Calculated properties

r²SCAN gives the (100) facet of monoclinic Mo8P5 (Pm, #6) (P-terminated, with Mo beneath) a work function of 4.5 eV.